First-principles data

HSE06 + spin-orbit coupling run on BeCdSn2P4 [I-4] finished: σ/τ (undoped, 900 K) = 0.00048 ×10¹⁸ per Ω m s
HSE06 + spin-orbit coupling run on Li2CdSn [F-43m, No. 216] finished: σ/τ (undoped, 300 K) = 21 ×10¹⁸ per Ω m s, σ/τ (undoped, 600 K) = 27 ×10¹⁸ per Ω m s, σ/τ (undoped, 900 K) = 35 ×10¹⁸ per Ω m s
r2SCAN + spin-orbit coupling run on NaMgAs [P4/nmm, No. 129] finished: intrinsic σ/τ along the a axis at 900 K = 0.00037 ×10¹⁸ per Ω m s, intrinsic σ/τ along c at 900 K = 0.00016 ×10¹⁸ per Ω m s
r2SCAN + spin-orbit coupling run on Ta2CrB2 [P4/mbm, No. 127] (remark: The undoped crystal's own electrons and holes change the coefficient by 10 μV/K or more up to 10²¹ per cm³ at 300 K, up to 10²¹ at 600 K and up to 10²¹ at 900 K, and the second set's often at heavier doping and lower temperature too. Those values hang on the overlap, and on giving electrons and holes the same relaxation time. r2SCAN can close a real gap) finished: σ/τ (undoped, 300 K) = 110 ×10¹⁸ per Ω m s, σ/τ (undoped, 600 K) = 120 ×10¹⁸ per Ω m s, σ/τ (undoped, 900 K) = 130 ×10¹⁸ per Ω m s
r2SCAN + spin-orbit coupling run on SrCaZnP2 [Cmc21, No. 36] (remark: The undoped crystal's own electrons and holes change the coefficient by 10 μV/K or more up to 10¹⁸ per cm³ at 600 K and up to 10¹⁹ at 900 K, and the second set's often at heavier doping and lower temperature too. Those values hang on the gap, and on giving electrons and holes the same relaxation time. r2SCAN usually makes a gap too narrow. HSE06 gives these bands a gap of 0.99 eV) finished: intrinsic σ/τ along the a axis at 300 K = 3.7e-05 ×10¹⁸ per Ω m s, intrinsic σ/τ along the a axis at 600 K = 0.032 ×10¹⁸ per Ω m s, intrinsic σ/τ along the a axis at 900 K = 0.37 ×10¹⁸ per Ω m s, b-axis electrical conductivity per relaxation time σ/τ of the undoped material at 300 K = 5e-06 ×10¹⁸ per Ω m s, b-axis electrical conductivity per relaxation time σ/τ of the undoped material at 600 K = 0.0040 ×10¹⁸ per Ω m s, b-axis electrical conductivity per relaxation time σ/τ of the undoped material at 900 K = 0.041 ×10¹⁸ per Ω m s
r2SCAN + spin-orbit coupling run on MgP4 [P21/c] (remark: The undoped crystal's own electrons and holes change the coefficient by 10 μV/K or more up to 10¹⁹ per cm³ at 900 K, and the second set's often at heavier doping and lower temperature too. Those values hang on the gap, and on giving electrons and holes the same relaxation time. r2SCAN usually makes a gap too narrow. HSE06 gives these bands a gap of 1.20 eV) finished: conductivity-to-relaxation-time ratio (undoped, most conductive direction, 600 K) = 0.0042 ×10¹⁸ per Ω m s, conductivity-to-relaxation-time ratio (undoped, most conductive direction, 900 K) = 0.11 ×10¹⁸ per Ω m s, intrinsic conductivity per relaxation time σ/τ at 600 K along the second most conductive axis = 0.0035 ×10¹⁸ per Ω m s, intrinsic conductivity per relaxation time σ/τ at 900 K along the second most conductive axis = 0.080 ×10¹⁸ per Ω m s, smallest principal value of intrinsic σ/τ at 600 K = 0.0021 ×10¹⁸ per Ω m s, smallest principal value of intrinsic σ/τ at 900 K = 0.054 ×10¹⁸ per Ω m s
HSE06 + spin-orbit coupling run on W3MoTe2Se6 [P-6m2, No. 187] finished: σ/τ (undoped, 600 K) = 0.00047 ×10¹⁸ per Ω m s, σ/τ (undoped, 900 K) = 0.024 ×10¹⁸ per Ω m s
HSE06 run on KPrTe2 [R-3m, No. 166] finished: σ/τ (undoped, 900 K) = 9.7e-05 ×10¹⁸ per Ω m s
HSE06 + spin-orbit coupling run on TlAgSe [Pnma, No. 62] finished: intrinsic σ/τ along the a axis at 600 K = 0.00068 ×10¹⁸ per Ω m s, intrinsic σ/τ along the a axis at 900 K = 0.031 ×10¹⁸ per Ω m s, b-axis electrical conductivity per relaxation time σ/τ of the undoped material at 600 K = 0.00068 ×10¹⁸ per Ω m s, b-axis electrical conductivity per relaxation time σ/τ of the undoped material at 900 K = 0.034 ×10¹⁸ per Ω m s, intrinsic σ/τ along c at 600 K = 0.00045 ×10¹⁸ per Ω m s, intrinsic σ/τ along c at 900 K = 0.023 ×10¹⁸ per Ω m s
r2SCAN + spin-orbit coupling run on SnSe5 [C2/m, No. 12] (remark: The undoped crystal's own electrons and holes change the coefficient by 10 μV/K or more up to 10¹⁸ per cm³ at 600 K and up to 10¹⁹ at 900 K, and the second set's often at heavier doping and lower temperature too. Those values, of which some even have their sign reversed, hang on the gap, and on giving electrons and holes the same relaxation time. r2SCAN usually makes a gap too narrow. HSE06 gives these bands a gap of 0.76 eV) finished: σ/τ (undoped, 300 K) = 0.00014 ×10¹⁸ per Ω m s, σ/τ (undoped, 600 K) = 0.061 ×10¹⁸ per Ω m s, σ/τ (undoped, 900 K) = 0.62 ×10¹⁸ per Ω m s
HSE06 + spin-orbit coupling run on niobium tetratelluride (NbTe4) [P4/mcc, No. 124] finished: σ/τ (undoped, 300 K) = 120 ×10¹⁸ per Ω m s, σ/τ (undoped, 600 K) = 120 ×10¹⁸ per Ω m s, σ/τ (undoped, 900 K) = 120 ×10¹⁸ per Ω m s
HSE06 + spin-orbit coupling run on Ba5ZrN4F2 [Amm2, No. 38] finished: σ/τ (undoped, 900 K) = 8.3e-05 ×10¹⁸ per Ω m s
r2SCAN + spin-orbit coupling run on zinc blende GeSi (remark: The undoped crystal's own electrons and holes change the coefficient by 10 μV/K or more up to 10¹⁹ per cm³ at 900 K, and the second set's often at heavier doping and lower temperature too. Those values hang on the gap, and on giving electrons and holes the same relaxation time. r2SCAN usually makes a gap too narrow. HSE06 gives these bands a gap of 1.04 eV) finished: σ/τ (undoped, 600 K) = 0.0099 ×10¹⁸ per Ω m s, σ/τ (undoped, 900 K) = 0.19 ×10¹⁸ per Ω m s
r2SCAN + spin-orbit coupling run on Cu2ZrSe3 [C2/m] (remark: The undoped crystal's own electrons and holes change the coefficient by 10 μV/K or more up to 10¹⁸ per cm³ at 600 K and up to 10¹⁹ at 900 K, and the second set's often at heavier doping and lower temperature too. Those values, of which some even have their sign reversed, hang on the gap, and on giving electrons and holes the same relaxation time. r2SCAN usually makes a gap too narrow) finished: conductivity-to-relaxation-time ratio (undoped, most conductive direction, 300 K) = 0.00015 ×10¹⁸ per Ω m s, conductivity-to-relaxation-time ratio (undoped, most conductive direction, 600 K) = 0.071 ×10¹⁸ per Ω m s, conductivity-to-relaxation-time ratio (undoped, most conductive direction, 900 K) = 0.76 ×10¹⁸ per Ω m s, intrinsic conductivity per relaxation time σ/τ at 300 K along the second most conductive axis = 4.2e-05 ×10¹⁸ per Ω m s, intrinsic conductivity per relaxation time σ/τ at 600 K along the second most conductive axis = 0.021 ×10¹⁸ per Ω m s, intrinsic conductivity per relaxation time σ/τ at 900 K along the second most conductive axis = 0.21 ×10¹⁸ per Ω m s
HSE06 + spin-orbit coupling run on FeSi-type PtGa finished: σ/τ (undoped, 300 K) = 190 ×10¹⁸ per Ω m s, σ/τ (undoped, 600 K) = 190 ×10¹⁸ per Ω m s, σ/τ (undoped, 900 K) = 200 ×10¹⁸ per Ω m s
HSE06 + spin-orbit coupling run on AuSiAs [C2, No. 5] finished: σ/τ (undoped, 600 K) = 0.0049 ×10¹⁸ per Ω m s, σ/τ (undoped, 900 K) = 0.14 ×10¹⁸ per Ω m s
r2SCAN + spin-orbit coupling run on KCuO [I4/mmm, No. 139] (remark: The undoped crystal's own electrons and holes change the coefficient by 10 μV/K or more up to 10¹⁸ per cm³ at 900 K, and the second set's often at heavier doping and lower temperature too. Those values hang on the gap, and on giving electrons and holes the same relaxation time. r2SCAN usually makes a gap too narrow; The holes are so heavy that they may hop rather than move in bands, which the calculation assumes) finished: intrinsic σ/τ along the a axis at 900 K = 0.0011 ×10¹⁸ per Ω m s, intrinsic σ/τ along c at 900 K = 0.00028 ×10¹⁸ per Ω m s
r2SCAN + spin-orbit coupling run on MgTiNi2Sb2 [I-42d] (remark: The undoped crystal's own electrons and holes change the coefficient by 10 μV/K or more up to 10¹⁹ per cm³ at 600 K and up to 10²⁰ at 900 K, and the second set's often at heavier doping and lower temperature too. Those values hang on the gap, and on giving electrons and holes the same relaxation time. HSE06 gives these bands a gap of 0.54 eV) finished: intrinsic σ/τ along the a axis at 300 K = 0.00059 ×10¹⁸ per Ω m s, intrinsic σ/τ along the a axis at 600 K = 0.13 ×10¹⁸ per Ω m s, intrinsic σ/τ along the a axis at 900 K = 1.0 ×10¹⁸ per Ω m s, intrinsic σ/τ along c at 300 K = 0.00032 ×10¹⁸ per Ω m s, intrinsic σ/τ along c at 600 K = 0.084 ×10¹⁸ per Ω m s, intrinsic σ/τ along c at 900 K = 0.77 ×10¹⁸ per Ω m s
r2SCAN + spin-orbit coupling run on Sr2ZnN2 [I4/mmm, No. 139] (remark: The undoped crystal's own electrons and holes change the coefficient by 10 μV/K or more up to 10¹⁸ per cm³ at 900 K, and the second set's often at heavier doping and lower temperature too. Those values hang on the gap, and on giving electrons and holes the same relaxation time. r2SCAN usually makes a gap too narrow. HSE06 gives these bands a gap of 1.64 eV) finished: intrinsic σ/τ along the a axis at 600 K = 0.00015 ×10¹⁸ per Ω m s, intrinsic σ/τ along the a axis at 900 K = 0.012 ×10¹⁸ per Ω m s, intrinsic σ/τ along c at 600 K = 0.00021 ×10¹⁸ per Ω m s, intrinsic σ/τ along c at 900 K = 0.015 ×10¹⁸ per Ω m s
HSE06 + spin-orbit coupling run on BaSr2AsN [P4/mmm, No. 123] finished: intrinsic σ/τ along the a axis at 300 K = 3.1e-05 ×10¹⁸ per Ω m s, intrinsic σ/τ along the a axis at 600 K = 0.013 ×10¹⁸ per Ω m s, intrinsic σ/τ along the a axis at 900 K = 0.14 ×10¹⁸ per Ω m s, intrinsic σ/τ along c at 300 K = 0.00019 ×10¹⁸ per Ω m s, intrinsic σ/τ along c at 600 K = 0.062 ×10¹⁸ per Ω m s, intrinsic σ/τ along c at 900 K = 0.57 ×10¹⁸ per Ω m s
HSE06 + spin-orbit coupling run on SnSe3 [P21/m] finished: smallest principal value of intrinsic σ/τ at 300 K = 18 ×10¹⁸ per Ω m s, smallest principal value of intrinsic σ/τ at 600 K = 20 ×10¹⁸ per Ω m s, smallest principal value of intrinsic σ/τ at 900 K = 23 ×10¹⁸ per Ω m s
r2SCAN + spin-orbit coupling run on YbMg2Sb2 [P-3m1] (remark: The undoped crystal's own electrons and holes change the coefficient by 10 μV/K or more up to 10²¹ per cm³ at 300 K, up to 10²¹ at 600 K and up to 10²¹ at 900 K, and the second set's often at heavier doping and lower temperature too. Those values, of which some even have their sign reversed, hang on the overlap, and on giving electrons and holes the same relaxation time. r2SCAN can close a real gap. HSE06 gives these bands a gap of 0.65 eV; The holes are so heavy that they may hop rather than move in bands, which the calculation assumes) finished: σ/τ (undoped, 300 K) = 33 ×10¹⁸ per Ω m s, σ/τ (undoped, 600 K) = 62 ×10¹⁸ per Ω m s, σ/τ (undoped, 900 K) = 90 ×10¹⁸ per Ω m s
r2SCAN + spin-orbit coupling run on YMoN3 [P21/m, No. 11] finished: conductivity-to-relaxation-time ratio (undoped, most conductive direction, 900 K) = 0.0010 ×10¹⁸ per Ω m s, intrinsic conductivity per relaxation time σ/τ at 900 K along the second most conductive axis = 0.00087 ×10¹⁸ per Ω m s, smallest principal value of intrinsic σ/τ at 900 K = 0.00047 ×10¹⁸ per Ω m s
r2SCAN + spin-orbit coupling run on Ba2Ca2BiPO [I4mm] (remark: The undoped crystal's own electrons and holes change the coefficient by 10 μV/K or more up to 10¹⁸ per cm³ at 300 K, up to 10¹⁹ at 600 K and up to 10¹⁹ at 900 K, and the second set's often at heavier doping and lower temperature too. Those values hang on the gap, and on giving electrons and holes the same relaxation time. r2SCAN usually makes a gap too narrow. HSE06 gives these bands a gap of 0.37 eV) finished: σ/τ (undoped, 300 K) = 0.031 ×10¹⁸ per Ω m s, σ/τ (undoped, 600 K) = 0.48 ×10¹⁸ per Ω m s, σ/τ (undoped, 900 K) = 1.5 ×10¹⁸ per Ω m s
HSE06 + spin-orbit coupling run on Ba2MgAs2 [Cmc21, No. 36] finished: intrinsic σ/τ along the a axis at 900 K = 0.0016 ×10¹⁸ per Ω m s, b-axis electrical conductivity per relaxation time σ/τ of the undoped material at 900 K = 0.00036 ×10¹⁸ per Ω m s, intrinsic σ/τ along c at 900 K = 0.00064 ×10¹⁸ per Ω m s
r2SCAN + spin-orbit coupling run on AlGeP [P3m1, No. 156] (remark: The undoped crystal's own electrons and holes change the coefficient by 10 μV/K or more up to 10¹⁸ per cm³ at 900 K, and the second set's often at heavier doping and lower temperature too. Those values hang on the gap, and on giving electrons and holes the same relaxation time. r2SCAN usually makes a gap too narrow. HSE06 gives these bands a gap of 1.20 eV) finished: intrinsic σ/τ along the a axis at 600 K = 0.0013 ×10¹⁸ per Ω m s, intrinsic σ/τ along the a axis at 900 K = 0.047 ×10¹⁸ per Ω m s, intrinsic σ/τ along c at 600 K = 0.00063 ×10¹⁸ per Ω m s, intrinsic σ/τ along c at 900 K = 0.022 ×10¹⁸ per Ω m s
r2SCAN + spin-orbit coupling run on Ag3InGa2Se6 [I-4, No. 82] (remark: The undoped crystal's own electrons and holes change the coefficient by 10 μV/K or more up to 10¹⁹ per cm³ at 900 K, and the second set's often at heavier doping and lower temperature too. Those values, of which some even have their sign reversed, hang on the gap, and on giving electrons and holes the same relaxation time. r2SCAN usually makes a gap too narrow. HSE06 gives these bands a gap of 1.21 eV) finished: σ/τ (undoped, 600 K) = 0.0051 ×10¹⁸ per Ω m s, σ/τ (undoped, 900 K) = 0.091 ×10¹⁸ per Ω m s
r2SCAN + spin-orbit coupling run on 1T-platinum diselenide [P-3m1, No. 164] (remark: The undoped crystal's own electrons and holes change the coefficient by 10 μV/K or more up to 10²⁰ per cm³ at 300 K, up to 10²⁰ at 600 K and up to 10²¹ at 900 K, and the second set's often at heavier doping and lower temperature too. Those values, of which some even have their sign reversed, hang on the overlap, and on giving electrons and holes the same relaxation time. r2SCAN can close a real gap. HSE06 gives these bands no gap) finished: σ/τ (undoped, 300 K) = 14 ×10¹⁸ per Ω m s, σ/τ (undoped, 600 K) = 21 ×10¹⁸ per Ω m s, σ/τ (undoped, 900 K) = 32 ×10¹⁸ per Ω m s
r2SCAN + spin-orbit coupling run on BaAg2SnSe3S [P1, No. 1] (remark: The undoped crystal's own electrons and holes change the coefficient by 10 μV/K or more up to 10¹⁸ per cm³ at 600 K and up to 10¹⁹ at 900 K, and the second set's often at heavier doping and lower temperature too. Those values hang on the gap, and on giving electrons and holes the same relaxation time. r2SCAN usually makes a gap too narrow. HSE06 gives these bands a gap of 0.98 eV) finished: smallest principal value of intrinsic σ/τ at 300 K = 2.6e-05 ×10¹⁸ per Ω m s, smallest principal value of intrinsic σ/τ at 600 K = 0.010 ×10¹⁸ per Ω m s, smallest principal value of intrinsic σ/τ at 900 K = 0.096 ×10¹⁸ per Ω m s
r2SCAN + spin-orbit coupling run on Ca4BiNTe [Cmcm, No. 63] (remark: The undoped crystal's own electrons and holes change the coefficient by 10 μV/K or more up to 10¹⁸ per cm³ at 900 K, and the second set's often at heavier doping and lower temperature too. Those values hang on the gap, and on giving electrons and holes the same relaxation time. r2SCAN usually makes a gap too narrow. HSE06 gives these bands a gap of 0.87 eV) finished: intrinsic σ/τ along c at 300 K = 1e-05 ×10¹⁸ per Ω m s, intrinsic σ/τ along c at 600 K = 0.0091 ×10¹⁸ per Ω m s, intrinsic σ/τ along c at 900 K = 0.12 ×10¹⁸ per Ω m s
r2SCAN + spin-orbit coupling run on InGaAlSb3 [Imm2] (remark: The undoped crystal's own electrons and holes change the coefficient by 10 μV/K or more up to 10¹⁸ per cm³ at 600 K and up to 10¹⁹ at 900 K, and the second set's often at heavier doping and lower temperature too. Those values, of which some even have their sign reversed, hang on the gap, and on giving electrons and holes the same relaxation time. r2SCAN usually makes a gap too narrow. HSE06 gives these bands a gap of 0.72 eV) finished: σ/τ (undoped, 300 K) = 0.00011 ×10¹⁸ per Ω m s, σ/τ (undoped, 600 K) = 0.026 ×10¹⁸ per Ω m s, σ/τ (undoped, 900 K) = 0.25 ×10¹⁸ per Ω m s
HSE06 + spin-orbit coupling run on CsAg3S2 [C2/m, No. 12] finished: σ/τ (undoped, 900 K) = 0.0023 ×10¹⁸ per Ω m s